{"compound": "Ag2AlBS4", "space_group": "I-4", "system": "temperature: 300", "method": "Boltzmann equation in PBEsol", "mean lattice thermal conductivity at 300 K by the Boltzmann equation in PBEsol [W/(m K)]": 1.26, "lattice thermal conductivity in its worst direction at 300 K by the Boltzmann equation in PBEsol [W/(m K)]": 1.13, "ratio of the best direction's lattice thermal conductivity to the worst's at 300 K by the Boltzmann equation in PBEsol": 1.17, "mean width of the phonons, as a share of their frequency, at 300 K by the Boltzmann equation in PBEsol [%]": 3.29, "share of the lattice thermal conductivity that is tunnelling between modes at 300 K by the Boltzmann equation in PBEsol [%]": 12.94}